formula	space group	case	functional	moment within spheres of topmost atoms (Fe) [μB]
(10-1)-oriented ferrous oxide surface	C2/c	FeO-terminated, with FeO beneath	r2SCAN+U	3.32